{"formula": "trigonal Ba₃Bi₂InO₉", "sg": "P-3m1, #164", "xc": "r²SCAN", "daylight through a 10 nm film [%]": 85, "width of hyperbolic range [eV]": 0.59, "mean interband ε2 from 800 to 2500 nm": 0.60}